Calculations on tetragonal CoNiSn4 in P4/mmm with hybrid DFT (HSE06) yield a unit-cell volume (6 atoms) of 116.1 Å³. Calculations on CdBeSSe in P3m1 with DFT (PBE) yield a unit-cell volume of 85.67 Å³ and a number of atoms in the cell of 4. With DFT (PBEsol), we obtain for hexagonal SnO2 in P6222 a unit-cell volume (Z = 3) of 199.8 Å³. Calculations on orthorhombic Tl2TmF5 in Immm with DFT (r2SCAN) yield a unit-cell volume of 317.1 Å³ and a number of atoms in the cell of 16. Calculations on cubic ordered Mg0.25Hg0.75Se in P-43m with DFT (r2SCAN) yield a unit-cell volume (8 atoms) of 230.1 Å³ and a volume per atom of 28.76 Å³. With rVV10, we obtain for NbPtS3Te in Pm a unit-cell volume (Z = 1) of 129.0 Å³. With vdW-DF-C09, we obtain for L12 NiAu3 in Pm-3m a unit-cell volume (Z = 1) of 62.11 Å³. With DFT (LDA), we obtain for cubic HfW in Pm-3m a unit-cell volume (2 atoms) of 34.88 Å³. With MACE-MPA-0 (machine-learned potential), we obtain for cubic VMn2Tl in Fm-3m a unit-cell volume of 244.2 Å³, a number of atoms in the cell of 16 and a volume per atom of 15.26 Å³. Calculations on rhombohedral InGa3BAs5 in R3m with PET-OMat-S (machine-learned potential) yield a unit-cell volume (hexagonal axes, Z = 3) of 686.7 Å³. Calculations on Ba3W2O9 in R-3m with MACE-MPA-0+D3(BJ) (machine-learned potential) yield a unit-cell volume (hexagonal axes) of 612.3 Å³ and a number of formula units Z of 3. Calculations on orthorhombic Mn2CrTe4 in Imma with r²SCAN+rVV10 yield a unit-cell volume of 715.1 Å³, a number of atoms in the cell of 28 and a volume per atom of 25.54 Å³. Calculations on AlB2-type ThSi2 with DFT (r2SCAN) yield a unit-cell volume (Z = 1) of 61.26 Å³. With r²SCAN+rVV10, we obtain for TaPt2 in Immm a unit-cell volume of 93.84 Å³ and a number of atoms in the cell of 6. With r²SCAN+rVV10, we obtain for monoclinic K2Sn2Se5 in C2/c a unit-cell volume (Z = 4) of 1067 Å³. Calculations on β-CuBr with GFN1-xTB (tight binding) yield a unit-cell volume (4 atoms) of 98.13 Å³. Calculations on orthorhombic LiCuO in Cmcm with SevenNet-l3i5 (machine-learned potential) yield a unit-cell volume of 157.0 Å³ and a number of atoms in the cell of 12. With DFT (PBE), we obtain for hexagonal TbRhSn in P-62m a unit-cell volume (Z = 3) of 192.4 Å³. With DFT (PBEsol), we obtain for cubic MgNiH3 in Pm-3m a unit-cell volume (Z = 1) of 36.29 Å³. With PET-OMat-S (machine-learned potential), we obtain for cubic Ce3GaBr3 in Pm-3m a unit-cell volume of 222.2 Å³ and a number of formula units Z of 1. Calculations on tetragonal Au3Li in P4/mmm with DFT (r2SCAN) yield a unit-cell volume of 65.62 Å³ and a number of formula units Z of 1. With DFT (PBEsol), we obtain for ZrSnTaSe4Te2 in Cm a unit-cell volume of 474.9 Å³ and a number of atoms in the cell of 18. With DFT (PBEsol), we obtain for tetragonal Zr2TaSi2 in P4/mbm a unit-cell volume of 172.2 Å³ and a number of formula units Z of 2. With DFT (r2SCAN), we obtain for orthorhombic Sr2Cd3 in Cmcm a unit-cell volume of 643.0 Å³ and a number of formula units Z of 4. With DFT (r2SCAN), we obtain for tetragonal AgOsF6 in P42/mcm a unit-cell volume of 228.2 Å³ and a number of atoms in the cell of 16. Calculations on RhAsSe in R3 with r²SCAN+rVV10 yield a unit-cell volume (hexagonal axes) of 1264 Å³ and a number of formula units Z of 24. Calculations on rhombohedral HgGeF6 in R-3 with DFT (r2SCAN) yield a unit-cell volume (hexagonal axes) of 321.6 Å³, a number of formula units Z of 3 and a volume per atom of 13.40 Å³. Calculations on trigonal YZn2O6 in P-31m with SevenNet-l3i5 (machine-learned potential) (remark: doubtful: it relaxed to a cell whose proportions differ from the given one's by over 8%) yield a unit-cell volume of 111.9 Å³, a number of atoms in the cell of 9 and a volume per atom of 12.44 Å³. Calculations on orthorhombic Cd3S2Te in Imm2 with MACE-MPA-0 (machine-learned potential) yield a unit-cell volume of 351.7 Å³ and a number of atoms in the cell of 12. With r²SCAN+U, we obtain for monoclinic Pt2CrTiO6 in Pm a unit-cell volume of 866.4 Å³ and a number of atoms in the cell of 80. Calculations on orthorhombic Y3AlO6 in Cmc21 with DFT (PBEsol) yield a unit-cell volume (Z = 4) of 513.5 Å³. Calculations on tetragonal Sr2CaSnO in P4/mmm with MACE-MPA-0+D3(BJ) (machine-learned potential) yield a unit-cell volume (5 atoms) of 125.1 Å³.